Computed values

According to r²SCAN, Sr₂ZnAl₃ (space group Pmm2, no. 25) has a Zn-site Vzz of 9.94 ×10²¹ V/m², a zinc electric field gradient (EFG) asymmetry parameter of 0.03, a magnitude of the Zn quadrupole coupling constant of 29.3 MHz and a highest ν_NQR(Zn) of 8.79 MHz.
At the r²SCAN level, Ni3VTe4 (space group P-43m) shows a Ni-site Vzz of 0.54 ×10²¹ V/m², a nickel electric field gradient (EFG) asymmetry parameter of 0.00, a magnitude of the Ni quadrupole coupling constant of 2.10 MHz, a highest ν_NQR(Ni) of 1.05 MHz, a V-site Vzz of 0.00 ×10²¹ V/m² and a Te-site Vzz of -15.6 ×10²¹ V/m².